Simulation summary

Within r2SCAN+rVV10, amorphous Sb36Te34Se30 (remark: a learned potential made the glass) is found to have a mass density of 5.59 g/cm³.

amorphous Nb₂₈Ni₅₉Si₁₃ was studied in r2SCAN (remark: a learned potential made the glass), where its mass density equals 8.356 g/cm³ and its formation energy per atom (E_form) equals -0.267 eV per atom.

MoPb₂O₄ (Pc) was studied in r2SCAN+U, where its ρ equals 8.15 g/cm³ and its ΔE vs. competing phases equals 50 meV atom⁻¹.

Sn₃AgCo₃ (Cm) was studied in PBEsol, where its ρ equals 9.205 g/cm³, its average nearest-neighbor distance ⟨dNN⟩ equals 2.498 angstrom, its a equals 11.88 angstrom, its lattice parameter b equals 4.048 angstrom, its cell parameter along the c axis equals 5.093 angstrom and its angle between the a and c axes of the conventional cell equals 109.3 deg.

In₂Ti₅Sb (I4/mcm) was studied in r2SCAN, where its ρ equals 6.39 g/cm³, its ΔE vs. competing phases equals 102 meV atom⁻¹, its cohesion energy equals 4.10 eV per atom and its DOS at EF equals 0.56 per eV per atom.

Within PBEsol, PtCuO4 (I41md) is found to have a ρ of 8.767 g/cm³, an average nearest-neighbor distance ⟨dNN⟩ of 1.920 angstrom, an a of 6.268 angstrom, a cell parameter along the c axis of 6.222 angstrom and a mean Pt-site bond distance (CN = 6) of 1.957 angstrom.

amorphous Hf₀.₅₁Si₀.₄₉O₂ was studied in r2SCAN+rVV10 (remark: a learned potential made the glass), where its mass density equals 5.646 g/cm³, its Young's modulus equals 93.4 GPa, its average coordination number of the cations equals 5.01, its average bond length equals 1.904 angstrom and its formation energy per atom (E_form) equals -3.29 eV per atom.

Within r2SCAN, Sn₂PAs (R3m) is found to have a ρ of 4.308 g/cm³, an average nearest-neighbor distance ⟨dNN⟩ of 2.573 angstrom, an a of 4.023 angstrom, a cell parameter along the c axis of 28.33 angstrom and a mean Sn-site bond distance (CN = 4) of 2.793 angstrom.

NbAgBaSe₄ (P2₁/m) was studied in r2SCAN+rVV10, where its ρ equals 5.42 g/cm³.

Within r2SCAN, Ca₂KCsAs₂ (P4mm) is found to have a ρ of 3.130 g/cm³, an average nearest-neighbor distance ⟨dNN⟩ of 3.161 angstrom, an a of 5.158 angstrom, a cell parameter along the c axis of 8.015 angstrom and a mean As-site bond distance (CN = 4) of 2.968 angstrom.

Within r2SCAN+rVV10, amorphous As₅₀Se₈Te₄₂ (remark: a learned potential made the glass) is found to have a mass density of 5.20 g/cm³.

In₂TaTi₃N₂ (P3m1) was studied in r2SCAN, where its ρ equals 8.35 g/cm³, its ΔE vs. competing phases equals 43 meV atom⁻¹, its cohesion energy equals 5.61 eV per atom and its DOS at EF equals 0.52 per eV per atom.